DFT-r2SCAN gives trigonal lithium barium technetium hydride (LiBa2TcH6) (P-3m1) an energy above hull of 0.0 meV/atom, a cohesive energy of 3.15 eV/atom and a density of 4.80 g/cm³.